Simulation summary

Formula  Symmetry  Theory  Result
Zr2InN MAX phase  -  r²SCAN  conventional cell volume (8 atoms) 139.8 Å³
Sr2AuN  Cmcm  r²SCAN  conventional cell volume 377.4 Å³; number of formula units Z 4